First-principles data

Crystal, Space group, Functional, Result
HgZnAsI, P3m1, PET-MAD-S 1.6+D3(BJ) (machine-learned potential), unit cell volume 115.6 Å³; number of atoms in the cell 4
Hg2RhSeF5, Cm, r²SCAN+D4, unit cell volume (Z = 2) 303.7 Å³
CsPt₃Pb₄, R3̄m, r2SCAN, unit cell volume (hexagonal axes) 1554 Å³; number of atoms in the cell 48; volume per atom 32.37 Å³
CaCu₄In, F4̄3m, r2SCAN, unit cell volume 371.0 Å³; number of formula units Z 4
AgCaYF₆, P3, r2SCAN, unit cell volume (Z = 1) 113.4 Å³; volume per atom 12.60 Å³
Y₂AlN₃, Immm, PET-OMat-S (machine-learned potential), unit cell volume 154.4 Å³; number of formula units Z 2
ordered GaAs₀.₂Sb₀.₈, Cm, PBEsol, unit cell volume 545.6 Å³; number of atoms in the cell 20; volume per atom 27.28 Å³
Cd2SSe, P-4m2, PBEsol, unit cell volume 105.9 Å³; number of atoms in the cell 4